Calculated properties

| Formula | Space group | Case | Functional | Result |
|---|---|---|---|---|
| 2H-tungsten disulfide | No. 194 | (0001) facet, S-terminated, with W beneath | r²SCAN+rVV10 | shift of the outer S atoms toward the vacuum, relative to the slab midplane 0.00 angstrom |
| LuV$_2$O$_6$ | No. 2 | (001) facet, O-terminated, with O and V beneath | r²SCAN+U | shift of the outer O atoms toward the vacuum, relative to the slab midplane -0.12 angstrom |